anatase TiO2 (I41/amd), Mg–vacancy complex (Mg_Ti–V_O)
functional: HSE06 hybrid DFT
remark: Mg_Ti–v_O(+2) is lower with its parts further apart; the host may rearrange around Mg_Ti–v_O(+2)
binding energy (positive if they attract) (Mg_Ti(0) + v_O(+2) → Mg_Ti–v_O(+2)): 0.19 eV

ScZr2Cu3 (P4/mmm)
functional: r2SCAN meta-GGA
electrons per atom (filled shells, Sc 3d): 1.9
band centre from the Fermi level (filled shells, Sc 3d): -1.93 eV
electrons per atom (filled shells, Zr 4d): 3.3
band centre from the Fermi level (filled shells, Zr 4d): -2.00 eV
electrons per atom (filled shells, Cu 3d): 9.7
band centre from the Fermi level (filled shells, Cu 3d): -3.37 eV

BaNb2V2O11 (R-3m)
functional: r2SCAN meta-GGA
percent change of axes for 1 percent of volume (a): 0.23
percent change of axes for 1 percent of volume (c): 0.55

Li4HCl2Br (P2/m)
functional: vdW-DF3-opt2
remark: doubtful: it includes the strain energy of another functional's geometry
formation energy: -1.50 eV/atom

Fe4Co4PtNi (Amm2)
functional: PBEsol+SOC
density of states within about 0.2 eV of the Fermi level: 1.081 states/eV per atom
largest spin moment on one atom: 2.627 μB
largest orbital moment on one atom, in size: 0.078 μB

Se-Ge-Sb-Si glass (29 at.% Ge, 19 at.% Sb and 13 at.% Si, balance Se)
functional: r2SCAN+rVV10
remark: a learned potential made the glass
density: 4.61 g/cm³

Ba2MgSbAs (Cmc21), at a temperature of 600 K
functional: r2SCAN+rVV10
median free path (heat carriers): 13 nm
median speed (heat carriers): 1.8 km/s
median lifetime (heat carriers): 6.2 ps

InAl2P2Sb (I-4m2), (100) surface, 8.2 Å film
functional: sX-LDA
calculated band gap: 1.12 eV

SrCu2O2 (I41/amd)
functional: r2SCAN meta-GGA
volume: 14.6 Å³/atom

K3PS3 (P213)
functional: r2SCAN+rVV10 shifted to the HSE06 gap
refractive index at long wavelengths: 1.93
electronic permittivity: 3.74
refractive index at 589 nm: 2.01
Abbe number: 17
onset of direct absorption at 1 per μm: 3.68 eV
calculated onset above band gap: 0.11 eV

LaPtSbO6 (P312), at 600 K
functional: r2SCAN meta-GGA
frequency below which heat is carried in 100 nm grains (50%): 75 cm-1
frequency below which heat is carried in 100 nm grains (90%): 208 cm-1

Ni6Ge2Sb (P-62m)
functional: r2SCAN meta-GGA
interband ε2 (0.5 eV): 68
interband ε2 (0.75 eV): 34
interband ε2 (1 eV): 27
interband ε2 (1.25 eV): 32
interband ε2 (1.5 eV): 29
interband ε2 (2 eV): 16

GdCr3(BO3)4 (R32)
functional: r2SCAN+U and HSE06
largest shear thickness coupling k2: 7.9 %
largest clamped film e31f: 1.18 C/m²
largest harvesting figure: 15.5 GPa

BiSI (P3m1)
functional: vdW-DF3-opt1
lowest optical phonon at the zone centre (negative if imaginary): 66.38 cm⁻¹

BaPaMoO6 (P-31c)
functional: r2SCAN meta-GGA
effective density of valence states at 300 K: 8.5e+20 per cm³
distance to the next valence band of its spin: 0.00 eV
distance to the valence top of the other spin: 2.51 eV

Pm-3m TiRe(100) on R-3 Y6WO12(01-12)
functional: r2SCAN+rVV10
shortest distance across: 1.99 Å
interface dipole: 1.10 eV

rock-salt ScS (Fm-3m)
functional: r2SCAN+rVV10
bulk modulus: 110 GPa

In5AlP5Bi (P3m1)
functional: r2SCAN meta-GGA
formation energy: -0.30 eV/atom

SrWO4(001)/SrZnF4(001)
functional: r2SCAN+rVV10
work of separation: 1.37 J/m²
shortest distance across: 2.48 Å
interface dipole: 0.0189 eV

InGaZnO4 glass, substitutional Te impurity at the In site (Te_In), avg. over sites
functional: HSE06 hybrid DFT
remark: this method missed its lab check; a learned potential made the glass
vertical level above valence band (charge +2 to +1): 2.15 eV
vertical level below conduction band (charge +2 to +1): 0.54 eV
vertical level above valence band (charge 0 to +1): 1.62 eV
vertical level below conduction band (charge 0 to +1): 1.07 eV

pyrochlore Y2Ir2O7, dilute Pt impurity
functional: r2SCAN meta-GGA
remark: it replaces Ir
heat of solution at saturation: -0.03 eV
change of volume: 0.5 Å³ per solute atom

La3Zn2Ge2 (Immm)
functional: r2SCAN meta-GGA
electrons per atom (filled shells, Ge 4s): 1.4
band centre from the Fermi level (filled shells, Ge 4s): -8.29 eV
electrons per atom (filled shells, Ge 4p): 3.3
band centre from the Fermi level (filled shells, Ge 4p): -1.96 eV

TmAuGe (P63mc), p-type transport
functional: r2SCAN+SOC
remark: The undoped crystal's own electrons and holes change the coefficient by 10 μV/K or more up to 10²⁰ per cm³ at 300 K, up to 10²⁰ at 600 K and up to 10²⁰ at 900 K, and the second set's often at heavier doping and lower temperature too. Those values, of which some even have their sign reversed, hang on the overlap, and on giving electrons and holes the same relaxation time. r2SCAN can close a real gap
Seebeck coefficient at 300 K (doping 1e+18 per cm³): -39 μV/K
Seebeck coefficient at 300 K (doping 1e+19 per cm³): -37 μV/K
Seebeck coefficient at 300 K (doping 1e+20 per cm³): -17 μV/K
Seebeck coefficient at 300 K (doping 1e+21 per cm³): 18 μV/K

BaV2SiO8 (P-3), at a temperature of 300 K
functional: r2SCAN meta-GGA
lattice thermal conductivity (a): 3.4 W/(m K)
lattice thermal conductivity (b): 3.4 W/(m K)
lattice thermal conductivity (c): 2.0 W/(m K)